Simulation summary

Formula & Space group & Theory & Bulk modulus K [GPa] \\
\hline
AlSi4C4N & R3m & r2SCAN+rVV10 & 225 \\
C16H11OCl & P1 & r2SCAN+rVV10 & 12 \\